Simulation summary

Compound, Symmetry, Case, Theory, Remark, Result
Ca2HfTiO6, P21/c, 300 K, r²SCAN, -, lattice thermal conductivity 4.1 W/(m K); isotopically pure lattice thermal conductivity 4.1 W/(m K); lattice thermal conductivity in 100 nm grains 3.2 W/(m K); lattice thermal diffusivity 1.5 mm²/s; isochoric heat capacity 2.75 MJ/(m³ K); heat capacity weighted anharmonic linewidth percent of frequency 2.6
K3Cr11S18, C2/m, at 600 K, r²SCAN, -, lattice thermal conductivity (a) 1.5 W/(m K); lattice thermal conductivity (b) 4.0 W/(m K); lattice thermal conductivity (c) 1.2 W/(m K)
Zr2FeNiSb2, R3m, 300 K, r²SCAN, -, lattice thermal conductivity (a) 16 W/(m K); lattice thermal conductivity (b) 16 W/(m K); lattice thermal conductivity (c) 16 W/(m K)
BaNiMo2O8, R-3, 600 K, r²SCAN+U, -, lattice thermal conductivity 1.1 W/(m K); isotopically pure lattice thermal conductivity 1.1 W/(m K); lattice thermal conductivity in 100 nm grains 1.0 W/(m K); lattice thermal diffusivity 0.40 mm²/s; isochoric heat capacity 2.66 MJ/(m³ K); heat capacity weighted anharmonic linewidth percent of frequency 7.9
TaAs, I41md, at 600 K, r²SCAN, "metallic, and in good metals electrons carry most of the heat; the lattice part leaves out scattering by electrons, so may be too high", lattice thermal conductivity (a) 18 W/(m K); lattice thermal conductivity (b) 18 W/(m K); lattice thermal conductivity (c) 12 W/(m K)
K2Mn3(HPO3)4, R-3m, 300 K, r²SCAN+U, -, lattice thermal conductivity 2.6 W/(m K); isotopically pure lattice thermal conductivity 2.7 W/(m K); lattice thermal conductivity in 100 nm grains 2.3 W/(m K); lattice thermal diffusivity 1.2 mm²/s; isochoric heat capacity 2.17 MJ/(m³ K); heat capacity weighted anharmonic linewidth percent of frequency 3.7
KY2CuS4, Cmcm, 600 K, r²SCAN, -, lattice thermal conductivity 1.5 W/(m K); isotopically pure lattice thermal conductivity 1.5 W/(m K); lattice thermal conductivity in 100 nm grains 1.2 W/(m K); lattice thermal diffusivity 0.85 mm²/s; isochoric heat capacity 1.79 MJ/(m³ K); heat capacity weighted anharmonic linewidth percent of frequency 5.2
CuScOS, R-3m, at 300 K, r²SCAN, -, lattice thermal conductivity (a) 2.9 W/(m K); lattice thermal conductivity (b) 2.9 W/(m K); lattice thermal conductivity (c) 2.4 W/(m K)
Ra2ScO3F, I4mm, 600 K, r²SCAN, -, lattice thermal conductivity 2.2 W/(m K); isotopically pure lattice thermal conductivity 2.2 W/(m K); lattice thermal conductivity in 100 nm grains 1.7 W/(m K); lattice thermal diffusivity 0.98 mm²/s; isochoric heat capacity 2.26 MJ/(m³ K); heat capacity weighted anharmonic linewidth percent of frequency 7.1
RbLuS2, R-3m, 300 K, r²SCAN+rVV10, -, lattice thermal conductivity 5.1 W/(m K); isotopically pure lattice thermal conductivity 5.2 W/(m K); lattice thermal conductivity in 100 nm grains 3.7 W/(m K); lattice thermal diffusivity 3.4 mm²/s; isochoric heat capacity 1.52 MJ/(m³ K); heat capacity weighted anharmonic linewidth percent of frequency 1.4
GeIrS, P21/c, 300 K, r²SCAN, -, lattice thermal conductivity 22 W/(m K); isotopically pure lattice thermal conductivity 22 W/(m K); lattice thermal conductivity in 100 nm grains 9.7 W/(m K); lattice thermal diffusivity 9.8 mm²/s; isochoric heat capacity 2.22 MJ/(m³ K); heat capacity weighted anharmonic linewidth percent of frequency 0.34
GeO, Pca21, at 300 K, r²SCAN+rVV10, -, lattice thermal conductivity (a) 11 W/(m K); lattice thermal conductivity (b) 3.7 W/(m K); lattice thermal conductivity (c) 22 W/(m K)